DFT results

[DFT (r2SCAN)] Ti4MnIn3 (P4/mmm): D_calc = 6.61 g/cm^3, ΔE vs. competing phases = 32 meV/atom, cohesive energy = 3.88 eV atom⁻¹, DOS(EF) = 0.53 per eV per atom
[r2SCAN+rVV10] NH4LiPO3F (No. 14): calculated smallest valence-to-conduction band separation at the same k-point = 6.11 eV
[r2SCAN+DMFT at 600 K with a fixed double counting] Sc2MgFeRh2 (P-3m1), double counting: fixed, bands: r2scan, kelvin: 600: magnetic-ion character at the poorer band edge in DMFT, set to 0 if gapless or if a wide band determines the gap = 0.00 %
[DFT (r2SCAN)] C15 Cr2Ti: occupation n_3d per Ti atom = 2.8, occupied Ti 3d band center relative to the Fermi level = -1.38 eV, occupation n_3d per Cr atom = 5.2, occupied Cr 3d band center relative to the Fermi level = -1.78 eV